1. Hf2Ge (I4/mcm): r2SCAN+rVV10 unscreened plasma frequency along a 2.91 eV, ωp (E ∥ b) 2.91 eV, ħω_p,c 5.14 eV, max. eigenvalue of the ωp tensor 5.14 eV